{"formula": "Cu2SiSe3", "sg": "Cc", "case": "interstitial H, in the growth that favours it most", "xc": "r2SCAN with HSE06 band edges", "charge-state +1 formation energy (EF at the VB maximum) [eV]": 1.22, "charge-state -1 formation energy (EF at the VB maximum) [eV]": 2.08}
{"formula": "ZnBeTe2", "sg": "Pmn21", "case": "Al on Zn's site, in the growth that favours it most", "xc": "r2SCAN+rVV10 with HSE06 band edges", "charge-state +1 formation energy (EF at the VB maximum) [eV]": -0.64, "charge-state 0 formation energy (EF at the VB maximum) [eV]": 1.64, "charge-state -1 formation energy (EF at the VB maximum) [eV]": 3.28}
{"formula": "BaMgC2O6", "sg": "No. 167", "case": "K-on-Ba substitution (K(Ba)), in the growth that favours it most", "xc": "r2SCAN with HSE06 band edges", "remark": "further charges may be stable", "charge-state 0 formation energy (EF at the VB maximum) [eV]": 0.74, "charge-state -1 formation energy (EF at the VB maximum) [eV]": 2.22}